Calculated properties

We ran r²SCAN+rVV10 with HSE06 band edges on H vacancy in C8H4F3N (space group P21/c) (site 4e at 0.1 0.15 0.89) and found that its unpaired electrons (charge +1) is 0.00, its unpaired electrons (charge 0) is 1 and its unpaired electrons (charge -1) is 0.00. When C at the O position in KBePO4 (space group Pna21) (Wyckoff site 4a, x = 0.01, y = 0.59, z = 0.01) is calculated with r²SCAN with HSE06 band edges, the unpaired electrons (charge +2) is 0.00, the unpaired electrons (charge +1) is 1, the unpaired electrons (charge 0) is 0.00, the unpaired electrons (charge -1) is 1 and the unpaired electrons (charge -2) is 0.00. When interstitial Mg in MgMoO4·H2O (space group P-1) is calculated with r²SCAN with HSE06 band edges (remark: further charges may be stable), the unpaired electrons (charge +2) is 0.00, the unpaired electrons (charge +1) is 1 and the unpaired electrons (charge 0) is 2. When P on the Se site in ZnAlPSe (space group R3m) is calculated with r²SCAN with HSE06 band edges, the unpaired electrons (charge 0) is 1 and the unpaired electrons (charge -1) is 0.00. We ran r²SCAN with HSE06 band edges on the B vacancy in Ba2BN2F (space group Pnma) and found that its unpaired electrons (charge -3) is 0.00. We ran r²SCAN+rVV10 with HSE06 band edges on interstitial Br in RbAuBr4 (space group P21/c) and found that its unpaired electrons (charge +1) is 0.00, its unpaired electrons (charge 0) is 1 and its unpaired electrons (charge -1) is 0.00. We ran r²SCAN with HSE06 band edges on interstitial Lu in Lu3B5O12 (space group Pmna) and found that its unpaired electrons (charge +3) is 0.00, its unpaired electrons (charge +2) is 1, its unpaired electrons (charge +1) is 0.00, its unpaired electrons (charge 0) is 1, its unpaired electrons (charge -1) is 2 and its unpaired electrons (charge -2) is 1. When interstitial Br in ThNBr (space group P4/nmm) is calculated with r²SCAN+rVV10 with HSE06 band edges, the unpaired electrons (charge +1) is 0.00, the unpaired electrons (charge 0) is 1 and the unpaired electrons (charge -1) is 0.00.